We ran r2SCAN meta-GGA on orthorhombic Sr$_{3}$Ni (Pnma) and found that its formation energy is 0.09 eV per atom. We ran DFT (PBEsol) on orthorhombic Ag$_{2}$In (Pmmn) and found that its formation energy is -0.04 eV per atom. We ran RPA on epsilon-FeSi (at the r2SCAN geometry) and found that its formation energy is -0.29 eV per atom. In the lab, it shows a formation enthalpy of -78.8 kJ/mol (298.15 K). We ran r2SCAN meta-GGA on L21 Cu$_{2}$TiAl and found that its formation energy is -0.34 eV per atom. We ran r2SCAN meta-GGA on tetragonal ScGaSn$_{2}$ (P4/mmm) and found that its formation energy is -0.29 eV per atom. When tetragonal Ti$_{2}$Pt$_{2}$Au$_{2}$InAl (P$\bar{4}$m2) is calculated with DFT-LDA (remark: doubtful: it includes the strain energy of another functional's geometry), the formation energy is -0.63 eV per atom. When monoclinic Sc$_{3}$BiSbTe (P2/m) (superlattice with 1/1 periodicity) is calculated with DFT (PBEsol), the formation energy is -0.98 eV per atom. We ran DFT-LDA on orthorhombic Sr$_{3}$SSe$_{2}$ (Immm) and found that its formation energy is -2.19 eV per atom. We ran r2SCAN, corrected for spin-orbit coupling on tetragonal LaAu$_{2}$Ge$_{2}$ (I4/mmm) and found that its formation energy is -0.66 eV per atom. When Mg2Zn2S2SeTe (Pmm2) (1 + 1 superlattice) is calculated with r2SCAN meta-GGA, the formation energy is -1.10 eV per atom. When MgPdAu6 (P-6m2) is calculated with r2SCAN meta-GGA, the formation energy is -0.24 eV per atom. When orthorhombic Ga$_{4}$AsSb$_{3}$ (Pmm2) is calculated with PET-OMat-S (machine-learned potential), the formation energy is -0.18 eV per atom. When CdZn3Se2Te2 (R3m) is calculated with HSE06 hybrid DFT, the formation energy is -0.67 eV per atom. When orthorhombic Sc$_{5}$Pd$_{6}$Cu (Immm) is calculated with r2SCAN meta-GGA, the formation energy is -0.80 eV per atom. We ran MACE-MPA-0 (machine-learned potential) on Sr3Sc4O9 (R-3) and found that its formation energy is -3.39 eV per atom. When monoclinic CuInSeS (Pm) (superlattice with 2/2 periodicity) is calculated with r2SCAN meta-GGA, the formation energy is -0.60 eV per atom. We ran r2SCAN meta-GGA on tetragonal Sr$_{2}$Ag$_{4}$InGe$_{3}$ (P$\bar{4}$m2) and found that its formation energy is -0.30 eV per atom. When tetragonal NaAgTlGaPo$_{4}$ (I$\bar{4}$) is calculated with HSE06+D3, the formation energy is -0.17 eV per atom. We ran r2SCAN meta-GGA on monoclinic SrSn$_{2}$Se$_{5}$ (C2/c) (spin-restricted) and found that its formation energy is -0.86 eV per atom. We ran r2SCAN+U on monoclinic Co$_{2}$Ta$_{2}$O$_{7}$ (C2/m) and found that its formation energy is -2.42 eV per atom. We ran vdW-DF-cx on orthorhombic MgIr$_{3}$ (Imm2) and found that its formation energy is -0.23 eV per atom. When hexagonal IrPtBe$_{4}$ (P6$_{2}$22) is calculated with r2SCAN meta-GGA, the formation energy is -0.60 eV per atom. We ran rev-vdW-DF2 on rhombohedral Ge$_{5}$Se$_{6}$ (R$\bar{3}$m) and found that its formation energy is -0.23 eV per atom. We ran r2SCAN meta-GGA on Ag2Cr2SbS6 (C2/m) and found that its formation energy is -0.58 eV per atom.